DFT results

Q: What does DFT (r2SCAN) give for Sr2RhPd3Sb4 (P-4m2)?
A: The density is 7.75 g/cm³.

Task: estimate the DFT (r2SCAN) result for Ti5Zn2GaN2 (P-6m2).
Answer: density 5.68 g/cm³, energy above competing phases 98 meV/atom, cohesive energy 4.86 eV/atom and states at Fermi level 0.47 per eV per atom

Task: estimate the r2SCAN+rVV10 result for BaInSb (Pnma).
Answer: density 5.73 g/cm³, energy above competing phases 0 meV/atom, cohesive energy 3.47 eV/atom and states at Fermi level 0.08 per eV per atom

Q: What does r2SCAN+rVV10 give for (Al2O3)0.429(SiO2)0.496(B2O3)0.075 glass (remark: a learned potential made the glass)?
A: The density is 2.679 g/cm³, the Young's modulus is 102.343 GPa, the mean coordination of the cations is 4.199, the mean bond length is 1.718 Å and the formation energy is -3.024 eV/atom.

Task: estimate the r2SCAN+rVV10 result for Si0.58Ca0.37Al0.05O0.737N0.579 glass (remark: a learned potential made the glass).
Answer: density 2.871 g/cm³, Young's modulus 109 GPa, mean coordination of the cations 4.68, mean bond length 2.041 Å and formation energy -2.31 eV/atom

Task: estimate the hybrid DFT (HSE06) result for Pd6Ag2S (Cmmm).
Answer: density 10.43 g/cm³ and energy above competing phases 104 meV/atom

Q: What does hybrid DFT (HSE06) give for GaSb2O4Br (P4/mmm)?
A: The density is 6.414 g/cm³, the mean distance to the nearest neighbour is 2.285 Å, the lattice constant a is 3.627 Å, the lattice constant c is 8.996 Å and the mean distance from the Ga site to its 8 nearest neighbours is 2.194 Å.

Task: estimate the r2SCAN+rVV10 result for Ag2ZnGeTe4 (I-4).
Answer: density 5.99 g/cm³, energy above competing phases -1 meV/atom and cohesive energy 2.94 eV/atom